| Compound | Symmetry | Method | Absorption cross section per unit volume of a small sphere in water from 400 to 700 nm [μm²/μm³] | Absorption cross section per unit volume of a small sphere in water from 700 to 1350 nm [μm²/μm³] |
|---|---|---|---|---|
| 1T-VSe₂ | - | r²SCAN+rVV10 | 15 | 4.1 |
| NdNiSn | Pnma, no. 62 | r2SCAN meta-GGA | 14 | 6.7 |
| Pd₁₃Tl₉ | P3̄m1, no. 164 | r2SCAN meta-GGA | 22 | 4.6 |
| GdNpRu₂ | P4/mmm, no. 123 | r2SCAN meta-GGA | 12 | 4.7 |
| SrNiAl₄ | Pmma, no. 51 | r2SCAN meta-GGA | 11 | 3.4 |
| BaAgAuIn | R3m | r2SCAN meta-GGA | 33 | 5.3 |
| Zr₂Te₃ | C2/m, no. 12 | r²SCAN+rVV10 | 16 | 11 |
| Mg₅Zn₂ | C2/c, no. 15 | r2SCAN meta-GGA | 7.1 | 1.8 |
| ZrRhPdAl | F4̄3m, no. 216 | r2SCAN meta-GGA | 13 | 8.8 |
| BaLa₂ScO₅ | Immm, no. 71 | r2SCAN meta-GGA | 7.8 | 10 |
| Y6Ga2S3 | C2/m | r2SCAN meta-GGA | 24 | 8.4 |
| CaMg₂Zn₁₀ | Fmmm, no. 69 | r2SCAN meta-GGA | 8.8 | 2.4 |
| CaIr₂In₃ | Cmcm, no. 63 | r2SCAN meta-GGA | 21 | 7.4 |
| LaAl₇ | Fm3̄m, no. 225 | r2SCAN meta-GGA | 6.8 | 2.4 |
| PaCu₄Al₂ | I4/mmm, no. 139 | r2SCAN meta-GGA | 13 | 4.2 |
| Pt₂ZrIn | P6₃/mmc, no. 194 | r2SCAN meta-GGA | 10 | 7.7 |